With DFT (PBEsol), we obtain for Y₂SbTe (space group No. 123) an elastic Debye temperature θ_D of 266.6 K.
Calculations on F incorporated on the O sublattice in AgNb₃O₈ (space group No. 72) (Wyckoff position 8j (0.01, 0.17, 0)) with hybrid DFT (HSE06) (remark: further charges may be stable) yield a (0/+) charge transition level above the VBM of 2.65 eV and a (0/+) charge transition level below the CBM of 0.39 eV.
Calculations on Ca2Au3Ge (space group Pmm2) with DFT (r2SCAN) yield an unscreened Drude plasma frequency ħω_p of 4.96 eV, a smallest principal Drude plasma energy ħω_p of 4.61 eV, a lowest-energy plasmon of 10.90 eV, a plasmonic quality factor −ε_1/ε_2 at 633 nm of 0.05 and an absorptance averaged over the solar spectrum in the opaque limit of 39 %.
With hybrid DFT (HSE06), we obtain for an Y₄Sc₃(1 0 1) slab (space group No. 139) (t_film = 13.6 Å) (remark: doubtful: it includes the strain energy of another functional's geometry) a surface energy per unit area of 1.04 J m⁻².
Calculations on the WSe₂/PtSeS vdW heterojunction with r²SCAN+rVV10 yield an interlayer adhesion energy of 16.43 meV Å⁻², an interlayer distance d of 3.418 angstrom and an interface dipole Δ of -0.176 eV.
Calculations on the (01-12) surface of ScIn(BO3)2 (space group R-3) (ending in half a plane of O over half a plane of B2O2, half a plane of O and ScIn) with DFT (r2SCAN) yield an outward relaxation of surface O atoms relative to the slab center of -1.88 angstrom.
With r²SCAN+rVV10, we obtain for (TiO₂)₀.₄₁₃(HfO₂)₀.₃₂₈(ZrO₂)₀.₂₀₁(Nb₂O₅)₀.₀₅₈ glass (remark: a learned potential made the glass) a Cahill minimum lattice thermal conductivity at room temperature of 1.0 W m⁻¹ K⁻¹, a high-temperature amorphous limit of thermal conductivity (Cahill–Pohl) of 1.2 W m⁻¹ K⁻¹, a compressional wave velocity of 5.39 km/s and a transverse sound speed c_T of 2.85 km/s.
With r²SCAN+rVV10, we obtain for Nb2MoSe6 (space group C2/m) a λ at the reflectance dip of 420 nm and a reflectivity at the bottom of the spectral dip of 33 %.
With r²SCAN + SOC, we obtain for PtIn₆Ga₂O₈ (space group No. 225) (remark: The undoped crystal's own electrons and holes change the coefficient by 10 μV/K or more up to 10¹⁸ per cm³ at 600 K and up to 10¹⁹ at 900 K, and the second set's often at heavier doping and lower temperature too. Those values, of which some even have their sign reversed, hang on the gap, and on giving electrons and holes the same relaxation time. r2SCAN usually makes a gap too narrow. HSE06 gives these bands a gap of 1.47 eV; The holes are so heavy that they may hop rather than move in bands, which the calculation assumes) a relaxation-time-normalized electrical conductivity of the undoped crystal at 600 K of 0.0037 ×10¹⁸ per Ω m s and a relaxation-time-normalized electrical conductivity of the undoped crystal at 900 K of 0.094 ×10¹⁸ per Ω m s.
With DFT (r2SCAN), we obtain for NbZnGa (space group No. 38) a 450 nm reflectance of 49 %, a 550 nm reflectance of 56 %, a 633 nm reflectance of 53 % and a 650 nm reflectance of 52 %.
With r²SCAN+rVV10, we obtain for an orthorhombic Pd₃S(110)/orthorhombic Ag₂GeO₃(011) stack (remark: this method failed a lab check: work of separation) an ideal work of separation (W_sep) of 1.88 J m⁻².
Calculations on Tl2CuHgBr6 (space group C2/m) with r²SCAN+U+rVV10 yield a thallium 6s occupation number per atom of 2.0, a centroid of the occupied Tl 6s PDOS (E_VBM = 0) of -3.44 eV, a thallium 6p occupation number per atom of 0.8, a copper 3d occupation number per atom of 9.5, a centroid of the occupied Cu 3d PDOS (E_VBM = 0) of -3.43 eV and a mercury 5d occupation number per atom of 9.9.
Calculations on La4Bi2Te (space group I-42d) with r²SCAN+rVV10 yield a DOS at the Fermi level of 0.99 per eV per atom.
With DFT (r2SCAN), we obtain for KCuRhF₆ (space group No. 74) a ΔE to next VB (same spin) of 0.23 eV.
With r²SCAN+rVV10, we obtain for CuSe₂O₅ (space group No. 15) a magnetic moment of 0.00 μ_B/atom.
Calculations on conduction electrons in two-layer pseudowollastonite (CaSiO₃) with HSE06 + SOC yield a Seebeck coefficient at 600 K and a carrier concentration of 1e+18 cm⁻³ of -488 μV K⁻¹, a Seebeck coefficient at 600 K and a carrier concentration of 1e+19 cm⁻³ of -292 μV K⁻¹ and a Seebeck coefficient at 600 K and a carrier concentration of 1e+20 cm⁻³ of -119 μV K⁻¹.
With r²SCAN+U, we obtain for ZnFeSiO₄·H₂O (space group No. 9) an E_above_hull of 17 meV/atom and a density of 3.97 g/cc.
With r²SCAN with HSE06 band edges, we obtain for a Ba vacancy in BaAl₂(P₂O₇)₂ (space group No. 2) an emission bandwidth at room temperature for electron capture by a center of charge -1 of 0.87 eV.
With DFT (r2SCAN), we obtain for CaAg₄F₆ (space group No. 1) a C45 of -1.7 GPa, a C46 of -0.6 GPa and a C56 of 8.2 GPa.
Calculations on TlCuSn₂S₄ (space group No. 63) with DFT (r2SCAN) yield a DOS at the Fermi level of 0.072 per eV per atom.
With DFT (r2SCAN), we obtain for ZrCoPdZn (space group No. 216) a L* value of 77, a CIE a* of -2, a CIELAB yellow-blue coordinate b* of 7 and a chroma C* of 7.
Calculations on PbCl₄ (space group No. 121) (at 6 GPa) with rVV10 yield a lowest ω_opt(Γ) (< 0 if imaginary) of 51.60 cm^-1.
With DFT (r2SCAN), we obtain for a Li₄PdAl₃(1 0 1) slab (space group No. 115) a surface energy per unit area of 0.84 J m⁻².
With r²SCAN with HSE06 band edges, we obtain for a N self-interstitial in BeCN₂ (space group No. 122) a zero-phonon line for electron capture in charge state 0 of 3.81 eV, a Franck–Condon relaxation energy on electron trapping by the 0 charge state of 1.35 eV, a mean phonon energy E_ph for capture of an electron by the 0 charge state of 109 meV, a Huang–Rhys factor (lower bound) for electron capture in the 0 charge state of 12.3, a classical activation energy for non-radiative electron capture by a centre of charge 0 of 1.13 eV and a photoluminescence peak energy for radiative recombination of a conduction-band electron with the defect in charge state 0 of 2.46 eV.